With DFT-r2SCAN, we obtain for GeMnNi5 in P4/mmm, no. 123 a total spin moment of 5.13 μB/formula unit.
Calculations on rhombohedral europium oxide fluoride with WC (remark: other calculations of this phase find no net moment) yield a total spin moment of 6.0 μB/formula unit.